Calculated properties

When cubic CdPd3H in #221 (element: H) is calculated with r²SCAN, harmonic, the upper-to-lower edge frequency ratio of the lowest phonon band gap (r2SCAN, 1 if no gap) is 1.36, the zero-point energy (ZPE) calculated with r2SCAN is 32.3 meV atom⁻¹, the phonon entropy at 298 K calculated with r2SCAN is 172.0 J/(mol K), the H phonon band center from r2SCAN is 368 cm⁻¹, the H-sublattice mean force constant at the r2SCAN level is 8 N/m and the square root of the one-axis MSD of hydrogen atoms at 0 K calculated with the r²SCAN functional is 0.2154 Å.
When orthorhombic copper germanium sulfide (Cu2GeS3) in #44 is calculated with r²SCAN, the E_above_hull is 11 meV atom⁻¹, the atomization energy per atom is 3.83 eV atom⁻¹, the DOS at the Fermi level is 0.04 per eV per atom, the γ_bare is 0.48 mJ/(mol K²) and the density is 4.47 g/cc. Experimentally, Cu2GeS3 (β, cubic, F-43m) has a density of 4.36 g/cm³ (calculated from X-ray cell).